r2SCAN+rVV10 run on K2ZnSiTe4 [I-42m] finished: Zn NQCC (absolute value) = 3.40 MHz, Zn NQR frequency ν_NQR (highest line) = 1.02 MHz, electric field gradient (EFG) Vzz at silicon nuclei = -0.39 ×10²¹ V/m², Si quadrupolar asymmetry parameter ηQ = 0.00, electric field gradient (EFG) Vzz at tellurium nuclei = 44.8 ×10²¹ V/m², Te quadrupolar asymmetry parameter ηQ = 0.61